DFT results

zincite (zinc monoxide), Si_Zn-Sn_Zn complex by r²SCAN (remark: Si_Zn–Sn_Zn(+4) may not be converged) -> metastable transition level above valence band (+4/+3) 0.72 eV
HfO2 (space group Pca21), Si on Hf's site next to Si on Hf's site by r²SCAN -> metastable transition level above valence band (0/-1) 4.75 eV, metastable transition level above valence band (-1/-2) 2.84 eV
rutile GeO2 (space group P42/mnm), Ga on Ge's site next to N on O's site by r²SCAN (remark: Ga_Ge–N_O(+3) has rearranged away from the named sites) -> metastable transition level above valence band (+3/+2) 0.63 eV
β-trisilicon tetranitride, P_Si-P_Si complex by HSE -> metastable transition level above valence band (-1/-2) 4.29 eV, metastable transition level below conduction band (-1/-2) 1.48 eV